Computed values

With r²SCAN, we obtain for PrPt2Al5 [Immm] (remark: 4f moments left out) a total magnetic moment of 0.00 μB/formula unit.
With PBE+U, we obtain for GdAuAl [Pnma] a net moment of 7.32 μB/formula unit.
With r²SCAN+rVV10, we obtain for Li5AsO [Ama2] a total spin moment of 0.00 μB/formula unit.
With r²SCAN+U, we obtain for NaCaCeF6 [P3] a magnetic moment of 0.00 μB per formula unit.
Calculations on RbNpCuS3 [Cmcm] with PBEsol yield a total spin moment of 3.0 μB per formula unit.
With r²SCAN+rVV10, we obtain for lithium metaborate [Pnma] a total magnetic moment per formula unit of 0.00 μB.
Calculations on SrCa3Cu2 [Amm2] with r²SCAN yield a net moment of 0.00 μB/formula unit.
With r²SCAN, we obtain for Au5Ge3F [P-62m] a magnetic moment of 0.00 μB/formula unit.